First-principles data

Formula	Symmetry	Case	Method	Result	experimental value
KPbPS4	Pnma	-	r2SCAN+rVV10	B/G 3.50; compressional wave velocity 2.95 km s⁻¹; shear sound velocity 1.34 km s⁻¹; vm 1.51 km s⁻¹; ΘD 153 K; κ_min 0.36 W/(m·K)	-
V2GaC MAX phase(11-20) surface	-	5.8 Å thick	DFT-PBEsol	specific surface energy 2.96 J/m²	-
purple plague (AuAl2)	-	-	PBEsol+SOC	room-temperature resistivity 6.9 uOhm cm	resistivity 7.9 μΩ cm (face-centred cubic)
galena (PbS)	Fm-3m, No. 225	biaxial ε∥ = -2%, (111) plane	DFT-PBEsol	strain energy per atom 5.174 meV atom⁻¹; average of the two in-plane principal stresses (tension taken as positive) -1.618 GPa	-
TaB	Cmcm	-	DFT-r2SCAN	450 nm reflectance 45 %; 550 nm reflectance 54 %; 633 nm reflectance 56 %; 650 nm reflectance 56 %	-
IrPd4Pt4	I4/mmm, No. 139	-	DFT-r2SCAN	average Bader charge of Ir 0.13 e; average Bader charge of Pd 0.10 e; average Bader charge of Pt -0.13 e	-
Sc2ZrRu5Si2	P4/mbm, No. 127	-	DFT-r2SCAN	formation energy from the elements -0.74 eV per atom	-
La4Te3SeS3	C2	-	DFT-HSE06	computed band gap Eg 2.48 eV	-